Ni₄TaZn₅ in P4/mmm | r²SCAN | σ_abs/V for a small spherical nanoparticle in water at λ = 400–700 nm: 22 μm²/μm³ | σ_abs/V for a small spherical nanoparticle in water at λ = 700–1350 nm: 4.8 μm²/μm³
Sn3W(PO4)6 in R3 | r²SCAN | O c-axis RMS displacement at 298 K: 0.116 Å | rms displacement of O perpendicular to c at 298 K: 0.106 Å
CuPt-ordered GaInP₂ | r²SCAN (remark: signs depend on the cell's orientation) | piezoelectric strain constant d15: 0.3 pC/N | piezoelectric strain constant d22: 1.0 pC/N | piezoelectric strain constant d31: 0.3 pC/N | piezoelectric strain constant d33: -0.7 pC/N
Cd₄STe₃ in Pmm2, holes | HSE06 + spin-orbit coupling | thermopower S with 1e+18 carriers/cm³ at 300 K: 416 uV/K | thermopower S with 1e+19 carriers/cm³ at 300 K: 236 uV/K | thermopower S with 1e+20 carriers/cm³ at 300 K: 106 uV/K | thermopower S with 1e+21 carriers/cm³ at 300 K: 24 uV/K
MgSiP0.5As1.5 in I-42d, random alloy | r²SCAN | cell volume per atom: 22.7 Å³ per atom
As₄CdIn₂Sn in I4̄2m | r2SCAN+rVV10 | average linear thermal expansion coefficient at 1000 K: 5.4 ppm/°C | average linear thermal expansion coefficient at 1300 K: 5.5 ppm/°C
Bi₂Ge₂Sc₅ in Cmce | r²SCAN | mean Bader basin volume V_Bader of Sc: 12.6 Å³ | mean Bader basin volume V_Bader of Ge: 30.2 Å³ | mean Bader basin volume V_Bader of Bi: 41.0 Å³
C₁₂H₃₂S₂Si₄ in P1̄ | r2SCAN+rVV10 shifted to the HSE06 gap | n∞: 1.68 | high-frequency relative permittivity: 2.82 | refractive index at a wavelength of 589 nm: 1.70 | long-wavelength birefringence: 0.062 | Δn(589 nm): 0.066 | Abbe's number: 42
ZnCd4S3Se2 in R3m | GGA-PBEsol | calculated smallest direct gap: 0.658 eV
Ba₂Cs₂O₃ in P2₁/c | r²SCAN | cell volume per atom: 27.8 Å³ per atom
orthorhombic zinc tantalate, nitrogen atom occupying an oxygen lattice site, Wyckoff 8d, x = 0.24, y = 0.21, z = 0.07 | r2SCAN with HSE06 band edges | zero-phonon transition energy for electron capture by the q = 0 defect: 3.07 eV | Franck–Condon relaxation energy on electron trapping by the 0 charge state: 1.33 eV | average phonon energy for electron capture in charge state 0: 57 meV | lower-bound Huang-Rhys factor for capture of an electron by the defect with charge 0: 23.1 | classical barrier for electron capture by multiphonon emission at a center of charge 0: 0.57 eV | luminescence band maximum for radiative capture of an electron by the defect with charge 0: 1.74 eV
Al2ZrN3 in P3m1 | r²SCAN | magnetization M: 0.00 μ_B/atom
FeNaO₈P₂ in P1̄ | r2SCAN+U | electron effective mass m*: 27.00 m_e
TaFeIrAl in F-43m | r²SCAN | slope of ln(magnetic moment) vs. ln(volume): 2.09 | hydrostatic bulk modulus: 224 GPa
At₂Ti in P3̄m1 | r2SCAN+rVV10 | magnetization M: 0.00 μ_B/atom
BaPdSr₄ in C2/m | r²SCAN | N(EF): 0.67 per eV per atom